DFT results

formula & symmetry & functional & remark & result \\
\hline
Ba3CaTe4 & Cmmm & r²SCAN+rVV10 & - & unit cell volume 646.1 Å³; number of formula units Z 2 \\
rhombohedral perovskite rubidium germanium triiodide & - & LDA & doubtful & unit cell volume (hexagonal axes) 561.8 Å³; number of formula units Z 3 \\
Ba2 Cu1 Ir1 O6 & No. 139 & r²SCAN+U & - & unit cell volume (20 atoms) 266.0 Å³ \\
N1 Sb1 Zn3 & No. 221 & PET-MAD-S 1.6 (machine-learned potential) & - & unit cell volume (5 atoms) 76.35 Å³ \\
B20 rhodium monosilicide & No. 198 & PBEsol & - & unit cell volume (8 atoms) 102.1 Å³ \\
platinum (Pt) & - & PBEsol & - & unit cell volume (4 atoms) 60.15 Å³; volume per atom 15.04 Å³ \\
O1 Zr3 & No. 12 & r2SCAN & - & unit cell volume (Z = 4) 286.6 Å³; volume per atom 17.91 Å³ \\
Pb1 S3 Te1 Zn3 & No. 160 & MACE-MPA-0 (machine-learned potential) & - & unit cell volume (hexagonal axes) 588.4 Å³; number of atoms in the cell 24 \\
Nb1 O10 Ta3 & No. 6 & MACE-MPA-0 (machine-learned potential) & doubtful: it relaxed to a cell whose proportions differ from the given one's by over 8% & unit cell volume 244.5 Å³; number of formula units Z 1 \\
Co3 Fe13 & No. 123 & MEAM (force field) & - & unit cell volume (16 atoms) 186.4 Å³ \\
As1 Cd1 P1 Sn1 & No. 24 & PBE & - & unit cell volume (16 atoms) 443.8 Å³ \\
elpasolite Cs2LiYCl6 & Fm-3m & PBE & - & unit cell volume (40 atoms) 1197 Å³ \\
NbIr2Cu & I4/mmm & LDA & - & unit cell volume 113.1 Å³; number of formula units Z 2; volume per atom 14.14 Å³ \\
Zr3NiAl3Si2 & P-62m & r2SCAN & - & unit cell volume 147.6 Å³; number of atoms in the cell 9 \\
Cd2 Se3 Zn1 & No. 44 & HSEsol & - & unit cell volume 311.2 Å³; number of formula units Z 2 \\
Mo1 S4 W1 & No. 164 & GFN1-xTB (tight binding) & doubtful: it relaxed to a cell whose proportions differ from the given one's by over 8% & unit cell volume (12 atoms) 207.5 Å³; volume per atom 17.29 Å³ \\